First-principles data

[r2SCAN] Hf₅GaSb₃ (P6₃/mcm): elastic constant C11 = 233 GPa, elastic constant C12 = 84.0 GPa, elastic constant C13 = 63.3 GPa, elastic constant C33 = 264 GPa, elastic constant C44 = 62.5 GPa